Simulation summary

Formula; Space group; System; Functional; Result
Pm-3m TaIr3(110)/P42/mnm Ti2N(111) interface; -; -; r2SCAN+rVV10; "work of separation 5.71 J/m²; shortest distance across 2.13 Å; contact potential 0.19 eV"
MgAu2O4; I41/a, #88; -; r2SCAN + SOC; "undoped Seebeck coefficient (a, 900 K) 865 μV/K; undoped Seebeck coefficient (c, 900 K) -928 μV/K"
Sr2YFe2AlO7; Ima2, #46; -; HSE06; calculated band gap 2.33 eV
CeYBiO2; I4mm; -; r²SCAN; states at the Fermi level 0.50 per eV per atom
La4AuGaO; Cmcm, #63; -; r²SCAN; formation energy -1.31 eV/atom
BaPdAuBi2; P21/m; -; r2SCAN+rVV10; "colour CIELAB (L*) 74; colour CIELAB (a*) 2; colour CIELAB (b*) 1; colour CIELAB (C*) 2"
Zr3SeTe5; P3m1, #156; +0.8% (0001) biaxial strain; HSE06+D3(BJ); volume 27.5 Å³/atom
RbLi2Ga2(BO3)3; P2/c, #13; -; r²SCAN; formation energy -2.41 eV/atom